r²SCAN predicts that Ba4NiTaO8 (Cmmm) has a unit cell volume (28 atoms) of 433.1 Å³ and a volume per atom of 15.47 Å³.
r²SCAN gives Mg₃Mn₂N₁₀Ti₅ (P2₁/m) a unit cell volume (Z = 2) of 382.4 Å³.
PBEsol predicts that Hf₃Ni₄Si₄ (Immm) has a unit cell volume (22 atoms) of 300.9 Å³ and a volume per atom of 13.68 Å³.
r²SCAN gives Cd₂Hg₂MgS₅ (Imm2) a unit cell volume (20 atoms) of 501.3 Å³.
r²SCAN predicts that AsO₄Pd₂ (P1̄) has a unit cell volume of 182.8 Å³, a number of atoms in the cell of 14 and a volume per atom of 13.06 Å³.
PBE gives C₄Mo₃N₄Ti₄W (P3m1) a unit cell volume (16 atoms) of 164.2 Å³ and a volume per atom of 10.26 Å³.
SevenNet-0 (machine-learned potential) gives Ga4AsSb3 (Cm) a unit cell volume of 453.8 Å³, a number of atoms in the cell of 16 and a volume per atom of 28.36 Å³.
r²SCAN gives baryte (BaO₄S) a unit cell volume of 348.5 Å³ and a number of formula units Z of 4.
PET-OMAD-S (machine-learned potential) predicts that AgAu (Pmma) has a unit cell volume (Z = 2) of 67.21 Å³ and a volume per atom of 16.80 Å³.
HSE06 gives Hf3ZrO (Pm-3m) a unit cell volume of 92.32 Å³ and a number of atoms in the cell of 5.
r²SCAN predicts that Al₂O₆W (P3̄1m) has a unit cell volume of 83.69 Å³ and a number of atoms in the cell of 9.
PET-OMat-S (machine-learned potential) predicts that HfSiZr (Ima2) has a unit cell volume (Z = 4) of 229.4 Å³.
rev-vdW-DF2 gives AgAu₅Si (P4/mmm) a unit cell volume (Z = 1) of 123.6 Å³.
PBEsol predicts that C₃Cd₂N₆Zn (C2/m) has a unit cell volume (Z = 2) of 290.8 Å³.
PBEsol predicts that C₆Hf₂Ta₃V (P3m1) has a unit cell volume (Z = 1) of 131.7 Å³.
PBEsol predicts that AlNi₅ (Pmmn) has a unit cell volume (Z = 2) of 128.5 Å³ and a volume per atom of 10.71 Å³.